Task: estimate the r2SCAN meta-GGA result for Y6Pd5Au [Immm].
Answer: unit cell volume 520.3 Å³ and number of formula units Z 2

Task: estimate the PET-OMat-S (machine-learned potential) result for MgLiSn [F-43m].
Answer: unit cell volume (Z = 4) 262.6 Å³

Task: estimate the PET-OMAD-S (machine-learned potential) result for MgScPt4Ge2 [Amm2].
Answer: unit cell volume (16 atoms) 258.7 Å³ and volume per atom 16.17 Å³

Task: estimate the r2SCAN meta-GGA result for BaIrCuGa2 [P4/mmm].
Answer: unit cell volume (Z = 1) 113.8 Å³

Q: What does SevenNet-l3i5 (machine-learned potential) give for LaPtPdIn2 [P4/nmm]?
A: The unit cell volume is 230.1 Å³, the number of formula units Z is 2 and the volume per atom is 23.01 Å³.

Task: estimate the AM05 result for Ni3Sn [I4/mmm].
Answer: unit cell volume 99.12 Å³, number of formula units Z 2 and volume per atom 12.39 Å³

Task: estimate the GGA-PBEsol result for ordered In0.5Ga0.5Te [I4/mcm].
Answer: unit cell volume (16 atoms) 449.6 Å³ and volume per atom 28.10 Å³

Q: What does r2SCAN meta-GGA give for TlBa2PuF8 [I-4m2]?
A: The unit cell volume (24 atoms) is 450.2 Å³.

Task: estimate the SG4 result for Mg3In2Ga3 [Immm].
Answer: unit cell volume 323.5 Å³, number of formula units Z 2 and volume per atom 20.22 Å³

Task: estimate the HSE06 hybrid DFT result for BaPtSbGe2 [Fmm2].
Answer: unit cell volume 468.7 Å³ and number of atoms in the cell 20

Q: What does GGA-PBEsol give for Sc6CoTe2 [P-62m]?
A: The unit cell volume is 187.4 Å³ and the number of atoms in the cell is 9.

Task: estimate the HSE06 hybrid DFT result for Pb2CdSeTe2 [Imm2].
Answer: unit cell volume 367.2 Å³ and number of formula units Z 2

Task: estimate the GFN1-xTB (tight binding) result for Ga7PAs6 [R3m].
Answer: unit cell volume (hexagonal axes) 999.4 Å³ and number of formula units Z 3

Q: What does r2SCAN meta-GGA give for Ti2SiO6 [P222]?
A: The unit cell volume (Z = 7) is 807.0 Å³.

Q: What does r²SCAN+rVV10 give for LiMn3V2Te6 [P-31m]?
A: The unit cell volume is 280.1 Å³ and the number of formula units Z is 1.

Task: estimate the r2SCAN meta-GGA result for KV2Cl6 [P-31m].
Answer: unit cell volume (Z = 1) 239.7 Å³ and volume per atom 26.63 Å³